Computed values

According to DFT (r2SCAN), neutral v_K in TlSe-type InKS2 (space group I4/mcm) (32-site supercell) has an average nearest-neighbor outward relaxation at the defect site of -0.044 Å and a displacement d_max of the most displaced host atom of 0.447 Å.
According to DFT (r2SCAN), neutral v_Ga (site 2 of 5) in Ga5InP6 (space group Pm) (24-site supercell) has an average nearest-neighbor outward relaxation at the defect site of -0.027 Å and a displacement d_max of the most displaced host atom of 0.202 Å.
At the DFT (r2SCAN) level, a neutral Ag-on-Pd antisite in Pd2AgZn (space group P4/mmm) (32-atom cell) shows an average nearest-neighbor outward relaxation at the defect site of 0.015 Å and a displacement d_max of the most displaced host atom of 0.039 Å.